{"formula": "MgIn2Te4", "sg": "I-4", "xc": "r2SCAN+rVV10", "average on-site force constant of Mg [N/m]": 78, "average on-site force constant of In [N/m]": 115, "average on-site force constant of Te [N/m]": 95}